Calculated properties

When CoPdIrO6 (space group P-31c, #163) is calculated with r2SCAN+U, the E_f is -0.8 eV/atom. We ran r2SCAN+rVV10 on TlUCl6 (space group C2/m, #12) and found that its E_f is -1.8 eV/atom. When Ce2IrGe (space group P21/m, #11) is calculated with BEEF-vdW (remark: doubtful: it includes the strain energy of another functional's geometry), the E_f is -0.7 eV/atom. When MnP-type ruthenium monophosphide is calculated with DFT-r2SCAN, the E_f is -0.6 eV/atom.